{"compound": "amorphous Si73Ge27 oxide", "method": "r2SCAN+rVV10", "remark": "a learned potential made the glass; the cells have voids", "κ_min (Cahill-Pohl, 300 K) [W/m·K]": 0.93, "Cahill minimum lattice thermal conductivity κ_min at high temperature [W/m·K]": 1.0, "longitudinal sound speed c_L [km s⁻¹]": 5.25, "v_T [km s⁻¹]": 3.16}